When RuAgCo2Al4 (I4/mmm) is calculated with HSE12s, the conventional cell volume (Z = 2) is 202.4 Å³ and the volume per atom is 12.65 Å³.

We ran r2SCAN+rVV10 on NaSH (P21/m) and found that its cell volume is 99.54 Å³ and its number of formula units Z is 2.

We ran PET-OMat-S (machine-learned potential) on V2W3N5 (P-6m2) and found that its cell volume V is 97.15 Å³ and its number of atoms in the cell is 10.

When Au4SiP (R-3m) is calculated with optB88-vdW, the conventional cell volume (hexagonal axes) is 339.6 Å³ and the number of atoms in the cell is 18.